Simulation summary

SrMgCu2Zn2 intermetallic (P-3m1, trigonal), (11-20) surface, 4.3 Å film / DFT-r2SCAN / surface energy 1.00 J m⁻²
KNbMoO6 (potassium niobium molybdenum oxide) (P4bm, tetragonal), (210) surface / r2SCAN+rVV10 / surface energy 0.92 J m⁻²
Y2Cu2In intermetallic (P4/mbm, tetragonal), (201) surface, Cu termination above Y / DFT-r2SCAN / surface energy 1.14 J m⁻²
ScAsTe (Pnma, orthorhombic), (210) surface / r2SCAN+rVV10 / surface energy 0.86 J m⁻²
La8Ge5Se (I-4, tetragonal), (130) surface / DFT-r2SCAN / surface energy 0.93 J m⁻²
Co2GaAl intermetallic (P4/mmm, tetragonal), (001) surface, half a plane of GaAl termination above 2 Co / DFT-r2SCAN / surface energy 2.60 J m⁻²
W15IrB16 (C2), (51-1) surface / DFT-r2SCAN / surface energy 2.23 J m⁻²
InSn3Sb (indium tin antimonide) (R3m, rhombohedral), (10-17) surface / r2SCAN+rVV10 / surface energy 0.73 J m⁻²
Ti5S8 (titanium sulfide) (C2/m, monoclinic), (11-1) surface, 2 S termination above 2 Ti / DFT-r2SCAN / surface energy 0.40 J m⁻²
Co2Zn2Ga intermetallic (P4/mbm, tetragonal), (100) surface, 8.8 Å film / DFT-HSE06 (remark: doubtful: it includes the strain energy of another functional's geometry) / surface energy 0.42 J m⁻²
Li2RuO3 (lithium ruthenate) (C2/m, monoclinic), (10-1) surface / DFT-r2SCAN / surface energy 0.99 J m⁻²
Pr12MgNi6 intermetallic (Im-3, cubic), (211) surface, no spin / DFT-r2SCAN / surface energy 0.96 J m⁻²
Sr5Nb4O15 (strontium niobium oxide) (P-3c1, trigonal), (10-16) surface / DFT-r2SCAN / surface energy 1.04 J m⁻²
Tc2FeAl3 (Pmmm), (013) surface / DFT-r2SCAN / surface energy 1.84 J m⁻²
BeGaAsTe (Pna21, orthorhombic), (100) surface / r2SCAN+rVV10 / surface energy 0.61 J m⁻²
NiPdCuIn intermetallic (Pmmm, orthorhombic), (010) surface, no spin / DFT-r2SCAN / surface energy 1.49 J m⁻²